When BaYbSi4N7 (P63mc) is calculated with DFT-r2SCAN, the avg. Bader charge (Ba) is 1.48 e, the avg. Bader charge (Yb) is 2.07 e, the avg. Bader charge (Si) is 3.13 e and the avg. Bader charge (N) is -2.30 e.
We ran DFT-HSE06 on C3 Ge1 Si4 (Pmm2) (under biaxial strain of -1% in the (001) plane) and found that its density of states N(E) averaged over approximately EF ± 0.2 eV is 0.082 states/eV per atom and its mean in-plane normal stress in the tension-positive convention is -3.264 GPa.